DFT results

Formula, Symmetry, System, Method, Remark, Result, lab value
Zr2TiFe3, R-3m, -, PBEsol+DMFT, -, max. long-lived d moment (PM state) 0.869 μB; largest instantaneous d-shell magnetic moment 2.007 μB; ratio of the quasiparticle effective mass to the band mass 2.035, -
ordered Sr₀.₅Ca₀.₅Cu, Fm3̄m, -, DFT-PBEsol, -, frequency of the lowest Γ-point optical mode (negative values denote imaginary frequencies) 64.20 cm^-1; electron-phonon interaction constant lambda 0.467; 300 K electron mean free path 6.005 nm, -
ScTaW2C4, Pmmn, -, DFT-r2SCAN, -, shear modulus G 230 GPa; E 557 GPa, -
Li₃SbSe₄, I4̄2m, -, the RPA on the volume (on r²SCAN's orbitals), -, V_RPA 24.79 A^3/atom, -
CaPdPtIn, F4̄3m, -, DFT-r2SCAN, -, ε1 at 633 nm -10; ε2 at 633 nm 7.8, -
ScMnB₃C, Pbam, -, DFT-r2SCAN, -, mass density 4.73 g/cm^3; signed distance to the hull of all other phases (positive above) 103 meV per atom; atomisation energy per atom 6.09 eV per atom; total DOS at the Fermi energy 0.24 per eV per atom, -
Sr4Sb2S, Cmce, -, r²SCAN+rVV10, -, C11 55.9 GPa; C12 12.9 GPa; C13 27.3 GPa; C22 63.0 GPa; C23 31.4 GPa; C33 61.4 GPa, -
Na₆Fe₂(CO₃)₄(SO₄), Fddd, -, r²SCAN+U, -, energy above the convex hull 0.0 meV per atom; mass density 2.90 g/cm^3, "Na6Fe2(CO3)4(SO4) (ferrotychite, Fd-3): density 2.79 g/cm³"
Ni5GaP2, Immm, -, DFT-r2SCAN, -, Ni–P nearest-neighbor distance 2.18 Å; Ni–Ga nearest-neighbor distance 2.53 Å, -
luzonite Ga3AlAs4, P-43m, "Si on Ga's site, in the growth that favours it most", r²SCAN with HSE06 band edges, -, ΔEf(q = +1) with the Fermi energy at the VBM -0.43 eV; ΔEf(q = 0) with the Fermi energy at the VBM 1.23 eV; ΔEf(q = -1) with the Fermi energy at the VBM 3.35 eV, -
SnO, Pmn21, N on O's site, r²SCAN+rVV10 with HSE06 band edges, -, (0/1−) thermodynamic transition level below the conduction band edge 1.86 eV, -
Ba₂SiSe₄, P2₁/m, -, r²SCAN+rVV10, -, pressure coefficient of the highest-frequency mode 7.3 cm-1/GPa; −d ln ω_max/d ln V 0.52; minimum Grüneisen coefficient of vibrational modes with wavenumbers of at least 50 cm-1 0.1; modulus of volume elasticity 31 GPa, -
Li2TaO3, C2/m, -, r²SCAN + SOC, "The undoped crystal's own electrons and holes change the coefficient by 10 μV/K or more up to 10¹⁸ per cm³ at 600 K and up to 10¹⁹ at 900 K, and the second set's often at heavier doping and lower temperature too. Those values hang on the gap, and on giving electrons and holes the same relaxation time. r2SCAN usually makes a gap too narrow. HSE06 gives these bands a gap of 1.46 eV", intrinsic carrier concentration at 600 K 5.2e+17 per cm³; intrinsic carrier concentration at 900 K 9.2e+18 per cm³, -
Mn₂Si, I4/mmm, -, OFR2, -, magnetization M 0.00 μB per atom, -
TiS₂, R3̄m, -, DFT-HSE06, -, calculated Eg^SOC 0.54 eV, "TiS2 (C6 (CdI2 type), P-3m1): optical gap 0.7 eV (298 K, near-stoichiometric, slightly Ti-rich)"
NbBi₂, I4/mcm, -, r²SCAN+rVV10, -, reflectance dip wavelength 510 nm; reflectivity at the dip wavelength 51 %, -